Calculated properties

| Compound | Symmetry | Case | Functional | Remark | Result |
|---|---|---|---|---|---|
| tetragonal TiGa3 | No. 139 | - | r²SCAN | - | titanium 3d occupation number per atom 3.1; mean energy of the filled titanium 3d states measured from the Fermi level -2.01 eV; gallium 4s occupation number per atom 1.0; mean energy of the filled gallium 4s states measured from the Fermi level -6.80 eV; gallium 4p occupation number per atom 2.1; mean energy of the filled gallium 4p states measured from the Fermi level -4.37 eV |
| orthorhombic CuSnAgIn | No. 25 | - | SOGGA11 | doubtful | reflectance (589 nm) 81.15 %; refractive index at 589 nm 1.406 |
| trigonal InCrSnCl6 | No. 149 | 119Sn Mössbauer spectroscopy | r2SCAN+rVV10 | - | Sn isomer shift relative to CaSnO3 or SnO2 4.36 mm/s; Sn quadrupole splitting -0.32 mm/s; EFG V_zz (Sn) 3.88 ×10²¹ V/m²; η_Q(Sn) 0.02 |
| cubic Rb2AgCrCl6 | No. 225 | - | HSE06 | - | calculated band gap E_g 2.96 eV |
| hexagonal Pd6InTe2 | No. 189 | - | r²SCAN | - | average net Bader charge per Pd atom -0.18 e; average net Bader charge per In atom 0.69 e; average net Bader charge per Te atom 0.19 e |
| monoclinic Sr2LaZn2As4 | No. 12 | - | r2SCAN+rVV10 | - | average Bader volume of Sr 19.6 Å3; average Bader volume of La 22.0 Å3; average Bader volume of Zn 15.5 Å3; average Bader volume of As 32.3 Å3 |
| tetragonal Ni5GeAs | No. 123 | - | GGA-PBEsol | - | min. optical phonon freq. at Γ (imag. as negative) 143.0 cm-1 |
| rhombohedral KErTe2 (10-14) on a tetragonal GeO2 (100) substrate | - | - | r2SCAN+rVV10 | - | work of separation W_sep 0.77 J/m^2; shortest interatomic distance across the interface 2.21 Å; potential step due to the interface dipole -1.53 eV |
| orthorhombic LiAu2Sn2 | No. 59 | - | r²SCAN | - | formation energy -0.31 eV per atom |
| Mg2AuTaO6 | P21/m | gap: HSE06, wavelength: 589, thickness: 500 | r²SCAN | - | calculated Kane energy parameter of the lowest vertical band-to-band transition 0.00 eV |
| orthorhombic RbCu2TaTe4 | No. 40 | - | r2SCAN+rVV10 | - | average net Bader charge per Rb atom 0.83 e; average net Bader charge per Cu atom 0.13 e; average net Bader charge per Ta atom 1.40 e; average net Bader charge per Te atom -0.62 e |
| R3m MoS2(0001) on Ibam SiS2(100) | - | - | r2SCAN+rVV10 with HSE06 band edges | - | barrier height for holes going from the film to the substrate 1.26 eV; barrier height for electrons going from the substrate to the film -1.21 eV |
| Hf2Ru3In | P4/mmm | - | r²SCAN | - | volume-normalised absorption cross-section of a small spherical particle in water over 400–700 nm 9.1 μm²/μm³; volume-normalised absorption cross-section of a small spherical particle in water over 700–1350 nm 5.8 μm²/μm³ |
| trigonal Nb3Fe7CoAl | No. 156 | neutral Co on the Fe site (next to 6 Fe), relative to the pure elements, supercell of 36 atoms | MACE-MPA-0 (machine-learned potential) | not the ground state | energy of formation -0.14 eV |
| monoclinic Sr2TiSnO6 | No. 12 | - | TASK | - | calculated band gap E_g 4.01 eV |
| monoclinic CoNi2Pt | No. 8 | - | r²SCAN | - | V/N 12.0 Å^3/atom |
| triclinic Ni3OF5 | No. 1 | - | r2SCAN+U | - | single-crystal elastic constant C44 47.4 GPa; single-crystal elastic constant C55 63.3 GPa; single-crystal elastic constant C66 84.9 GPa; single-crystal elastic constant C14 12.7 GPa; single-crystal elastic constant C15 0.0 GPa; single-crystal elastic constant C16 -0.9 GPa |
| trigonal BiRh2Te3 | No. 164 | - | r2SCAN+rVV10 | - | real part of the relative permittivity at 633 nm -0.44; ε_2 at 633 nm 20 |
| Fm-3m NaI(110) on Fm-3m Mg2Si(110) | - | - | r2SCAN+rVV10 | - | work of separation W_sep 0.672 J/m^2; shortest interatomic distance across the interface 2.96 Å; potential step due to the interface dipole -1.30 eV |
| interfacial B_Ge or B_Si defect in the Si0.5Ge0.5/Si(111) heterostructure | - | areal density 1.95 × 10¹⁴ cm⁻² | HSE06 | the alloy is an ordered stand-in | ΔE_seg (bulk Si → interface) -0.29 eV; bulk-to-interface segregation energy ΔE_seg (Si0.5Ge0.5 bulk reference) 0.07 eV; dopant energy difference (Si0.5Ge0.5 interior minus Si interior) -0.36 eV |
| monoclinic Ga5Al2 | No. 15 | - | r²SCAN | - | spectral reflectance R(λ) at 450 nm 86 %; spectral reflectance R(λ) at 550 nm 83 %; spectral reflectance R(λ) at 633 nm 82 %; spectral reflectance R(λ) at 650 nm 82 % |
| rhombohedral TaWVC3 | No. 146 | - | LDA | - | V/N 10.1 Å^3/atom |
| rhombohedral Ti2GaN | No. 160 | - | RPA@r2SCAN | - | formation energy -1.19 eV per atom |
| delafossite PtCoO2 (0001) on top of tetragonal LaCuOS (001) | - | - | r2SCAN+rVV10 with HSE06 band edges | this method failed a lab check: a barrier's change between two metals on one substrate | n-type Schottky barrier height 1.77 eV; p-type Schottky barrier height 1.09 eV |